formula  space group  method  result
Ti3AlN  Pm-3m  r2SCAN meta-GGA  volume of the conventional unit cell 69.45 Å³; number of atoms in the cell 5; volume per atom 13.89 Å³
ScInSb2Se6  R3m  rVV10  volume of the conventional unit cell (hexagonal axes, 30 atoms) 810.5 Å³; volume per atom 27.02 Å³
YPdAl  Pnma  r2SCAN meta-GGA  volume of the conventional unit cell (12 atoms) 237.7 Å³
SbTeCl  P3m1  r2SCAN meta-GGA  volume of the conventional unit cell (Z = 1) 97.92 Å³
MgZnNa4Si2Se8  Amm2  HSE06 hybrid DFT  volume of the conventional unit cell 860.1 Å³; number of formula units Z 2
PtGa  P63/mmc  DFT (PBEsol)  volume of the conventional unit cell (Z = 2) 66.68 Å³; volume per atom 16.67 Å³
CsSnI2Cl  P4/mmm  optB88-vdW  volume of the conventional unit cell (Z = 1) 223.7 Å³
Ba4RhSn  C2/c  r2SCAN meta-GGA  volume of the conventional unit cell 967.9 Å³; number of formula units Z 4
CaLaMgIn  F-43m  r2SCAN meta-GGA  volume of the conventional unit cell (Z = 4) 481.3 Å³
Sn4P5N3  R3  PET-OMat-S (machine-learned potential)  volume of the conventional unit cell (hexagonal axes) 638.3 Å³; number of formula units Z 3
SrSc2Cu7  R-3m  r2SCAN meta-GGA  volume of the conventional unit cell (hexagonal axes) 549.9 Å³; number of atoms in the cell 30
RbLiNb2O6  R3  MACE-MPA-0+D3(BJ) (machine-learned potential)  volume of the conventional unit cell (hexagonal axes) 482.5 Å³; number of formula units Z 3